Crystal, Symmetry, Functional, Remark, Result
calcium orthogermanate, "P21/c, no. 14", SevenNet-0 (machine-learned potential), -, unit cell volume 380.5 Å³; number of formula units Z 4; volume per atom 13.59 Å³
LaPd3Al2, "P6mm, no. 183", r2SCAN, -, volume of the unit cell (Z = 1) 110.5 Å³
PbZn4S5, I4/mmm, PBE, -, unit cell volume (Z = 2) 383.1 Å³
Ca3YZr2As6, "C2/m, no. 12", r2SCAN, -, cell volume V 575.0 Å³; number of atoms in the cell 24
B1 scandium arsenide, -, r2SCAN, -, unit cell volume (8 atoms) 164.1 Å³
Pu2InSi, "P4/mmm, no. 123", PET-OMat-S (machine-learned potential), not the ground state, volume of the conventional unit cell 91.56 Å³; number of formula units Z 1; volume per atom 22.89 Å³
YSiCl, "Cmcm, no. 63", r2SCAN+rVV10, -, cell volume V (Z = 4) 298.3 Å³; volume per atom 24.86 Å³
RbVOBr2Cl2, "C2, no. 5", r2SCAN, -, cell volume (14 atoms) 398.3 Å³
ScCrC2, P63/mmc, PBE, -, unit-cell volume (8 atoms) 82.56 Å³
WRu2Zn, P4/mmm, PBEsol, -, volume of the conventional unit cell 55.67 Å³; number of atoms in the cell 4; volume per atom 13.92 Å³
K8Sr2W4ReO20(AsO4), "P1, no. 1", HSE06, -, volume of the conventional unit cell 796.4 Å³; number of formula units Z 1; volume per atom 19.91 Å³
CaSrHf2O6, "P4/mmm, no. 123", PBE, -, volume of the unit cell 141.1 Å³; number of formula units Z 1
C10H10Br2O2, "Cc, no. 9", HSE06+D3, -, cell volume V (96 atoms) 1087 Å³; volume per atom 11.32 Å³
SrCaPtCu, "F-43m, no. 216", r2SCAN, -, conventional cell volume (Z = 4) 372.5 Å³; volume per atom 23.28 Å³
PbGeP2S6, P21, HSE06+D3, -, conventional cell volume 436.8 Å³; number of formula units Z 2
Sn3GeO8, R-3, rigid-ion Morse (force field), -, unit cell volume (hexagonal axes) 379.2 Å³; number of formula units Z 3; volume per atom 10.53 Å³